Simulation summary

| formula | symmetry | system | functional | solution enthalpy at the solid solubility limit [eV] | ΔV [Å³ per solute atom] |
|---|---|---|---|---|---|
| tetragonal perovskite SrRuO3 | I4/mcm | dilute N_O | r2SCAN | 0.64 | -0.4 |